Gd₀.₇₅Ho₀.₂₅TaO₄ (P2/c), disordered solid solution
functional: DFT (r2SCAN)
average sphere-integrated spin moment magnitude per Gd atom without Ho 4f moments: 6.87 μB